DFT results

formula & space group & functional & cell volume [Å³] & number of atoms in the cell \\
\hline
francium lithium yttrium iodide (Fr$_2$LiYI$_6$) & Fm$\bar{3}$m, #225 & r2SCAN+rVV10 & 1687 & 40 \\